First-principles data

Within r2SCAN, Rh2SnGe [P21/c, no. 14] is found to have a cell volume V of 269.9 Å³ and a number of formula units Z of 4.
Within HSE06, Y3PdLiAg [I4/mmm, no. 139] is found to have a volume of the unit cell of 564.2 Å³ and a number of formula units Z of 4.
MgCdSe2 [R-3m] was studied in LDA, where its cell volume (hexagonal axes, 12 atoms) equals 247.7 Å³ and its volume per atom equals 20.64 Å³.
Within r2SCAN, Cr2(CN2)3 (chromium carbodiimide) [R-3c, no. 167] is found to have a unit-cell volume (hexagonal axes, Z = 6) of 731.3 Å³ and a volume per atom of 11.08 Å³.